Computed values

r2SCAN predicts that Y5ScN6 in C2/m has a bulk/shear modulus ratio of 1.33, a P-wave velocity V_P of 7.89 km/s, a transverse speed of sound of 4.83 km/s, a Debye sound velocity v_D of 5.34 km/s, a Debye temperature of 657 K and a κ_L,min of 1.7 W/m-K.

r2SCAN predicts that Sc9Al3O2 in P-3m1 (remark: metallic, and in good metals electrons carry most of the heat) has a bulk/shear modulus ratio of 1.58, a P-wave velocity V_P of 7.09 km/s, a transverse speed of sound of 4.15 km/s, a Debye sound velocity v_D of 4.60 km/s, a Debye temperature of 520 K and a κ_L,min of 1.2 W/m-K.